Zn2SeTe [R3m, no. 160] / OFR2 / conventional cell volume (hexagonal axes) 599.6 Å³ / number of formula units Z 6